DFT results

TaRh3Zn2 in Cmmm by DFT (r2SCAN) -> average Bader volume of Ta 12.2 Å^3, average Bader volume of Rh 16.9 Å^3, average Bader volume of Zn 11.1 Å^3